When RaCaBr4 in #13 is calculated with r²SCAN+rVV10, the energy offset between the first and second valence bands is 0.00 eV.